{"compound": "Zr2Ti2PdPt3Si4", "space_group": "Fmm2", "method": "r2SCAN+D3(BJ)", "unit-cell volume [Å³]": 845.5, "number of formula units Z": 4}
{"compound": "ordered Hf0.5Zr0.5O2", "space_group": "Pc", "method": "RPBE", "conventional cell volume (12 atoms) [Å³]": 146.3}
{"compound": "ordered SnTe0.25S0.75", "space_group": "Pm-3m", "method": "PET-OMat-S (machine-learned potential)", "conventional cell volume (8 atoms) [Å³]": 217.6}
{"compound": "Co7Ge2", "space_group": "P21/m", "method": "r2SCAN", "unit cell volume [Å³]": 202.3, "number of formula units Z": 2}
{"compound": "Ba3Au2Sn2", "space_group": "C2/m", "method": "r2SCAN", "unit cell volume [Å³]": 489.2, "number of atoms in the cell": 14}
{"compound": "Er2Te4O11", "space_group": "C2/c", "method": "r2SCAN", "cell volume V (Z = 4) [Å³]": 969.7, "volume per atom [Å³]": 14.26}
{"compound": "CaMnIrO6", "space_group": "Fdd2", "method": "r2SCAN", "cell volume V (72 atoms) [Å³]": 884.2}
{"compound": "La3Fe4Ga4", "space_group": "I-43m", "method": "r2SCAN", "volume of the conventional unit cell [Å³]": 452.8, "number of atoms in the cell": 22}
{"compound": "CoAg3", "space_group": "Pmm2", "method": "PET-OMat-S (machine-learned potential)", "unit cell volume (4 atoms) [Å³]": 65.00, "volume per atom [Å³]": 16.25}
{"compound": "stannite Ag2CdGeSe4", "method": "HSEsol", "cell volume [Å³]": 409.4, "number of formula units Z": 2}
{"compound": "GaAlBAs3", "space_group": "P3m1", "method": "PBEsol", "unit-cell volume (6 atoms) [Å³]": 117.8}
{"compound": "C8H6O4S2W", "space_group": "P-1", "method": "r2SCAN+D3(BJ)", "conventional cell volume (Z = 2) [Å³]": 553.4}
{"compound": "CaMgO2", "space_group": "Pmmn", "method": "MS-PBEl", "unit cell volume [Å³]": 96.03, "number of atoms in the cell": 8}
{"compound": "Zn4In4Ga3Ge", "space_group": "P1", "method": "PBEsol", "unit cell volume (Z = 1) [Å³]": 233.3, "volume per atom [Å³]": 19.44}
{"compound": "PdAg8", "space_group": "I4/mmm", "method": "MACE-MPA-0 (machine-learned potential)", "unit cell volume (Z = 2) [Å³]": 317.7, "volume per atom [Å³]": 17.65}
{"compound": "chalcopyrite ZnSiAs2", "method": "r2SCAN", "cell volume [Å³]": 343.4, "number of formula units Z": 4}
{"compound": "SnBi2Sb", "space_group": "C2/m", "method": "r2SCAN", "unit cell volume [Å³]": 253.8, "number of atoms in the cell": 8}
{"compound": "ordered HfMo0.5W0.5O5", "space_group": "Cm", "method": "PBEsol", "cell volume [Å³]": 378.4, "number of atoms in the cell": 28}
{"compound": "PbHgSTe", "space_group": "P3m1", "method": "r2SCAN", "cell volume (4 atoms) [Å³]": 139.8}
{"compound": "YRe4Si2", "space_group": "Cmmm", "method": "PBE", "volume of the unit cell (14 atoms) [Å³]": 233.9, "volume per atom [Å³]": 16.71}
{"compound": "IrRhSn", "space_group": "Pnma", "method": "PET-MAD-S 1.6 (machine-learned potential)", "unit cell volume (12 atoms) [Å³]": 190.4, "volume per atom [Å³]": 15.87}
{"compound": "SbBr2", "space_group": "C2/m", "method": "r2SCAN+D4", "cell volume [Å³]": 427.6, "number of formula units Z": 4, "volume per atom [Å³]": 35.63}
{"compound": "Zn2S3", "space_group": "P21", "method": "r2SCAN+rVV10", "cell volume [Å³]": 1674, "number of atoms in the cell": 80}
{"compound": "D022 TaAl3", "space_group": "I4/mmm", "method": "PET-OMATPES (a learned potential that was trained on r2SCAN), at its own relaxed structure and not DFT's", "cell volume V [Å³]": 124.9, "number of atoms in the cell": 8, "volume per atom [Å³]": 15.61}
{"compound": "SnTe", "space_group": "R3m", "method": "r2SCAN", "unit cell volume (hexagonal axes, Z = 3) [Å³]": 197.3, "volume per atom [Å³]": 32.89}
{"compound": "Fe3PtPdNi7", "space_group": "Pmm2", "method": "PET-OMat-S (machine-learned potential)", "cell volume V [Å³]": 142.9, "number of atoms in the cell": 12}
{"compound": "RbNaGe2O5", "space_group": "P21/c", "method": "HSE06", "cell volume V [Å³]": 578.2, "number of formula units Z": 4}
{"compound": "Ta2O5", "space_group": "Pmm2", "method": "optB88-vdW", "unit-cell volume [Å³]": 176.5, "number of formula units Z": 2}
{"compound": "ScNi2RhB", "space_group": "P4/mmm", "method": "r2SCAN", "volume of the unit cell [Å³]": 61.90, "number of atoms in the cell": 5}
{"compound": "ordered W0.25Mo0.75N", "space_group": "Fmm2", "method": "r2SCAN", "conventional cell volume [Å³]": 640.4, "number of atoms in the cell": 64}
{"compound": "ZnWO4", "space_group": "I41/a", "method": "HSE06", "volume of the conventional unit cell (Z = 4) [Å³]": 277.0}
{"compound": "WMoO6", "space_group": "Pc", "method": "r2SCAN", "volume of the conventional unit cell [Å³]": 215.4, "number of formula units Z": 2, "volume per atom [Å³]": 13.46}